Computed values

Crystal	Space group	Method	Remark	Hole mass (harmonic mean over directions) [m_e]
CH3N3O2Se	P-1	r2SCAN+D3(BJ)	doubtful	3.727